Crystal & Space group & Method & C11 [GPa] & C12 [GPa] & C13 [GPa] & C33 [GPa] & C44 [GPa] & C14 [GPa] \\
\hline
HgGa4As4Se & #160 & r²SCAN+rVV10 & 125 & 40.6 & 37.6 & 150 & 32.7 & -11.1 \\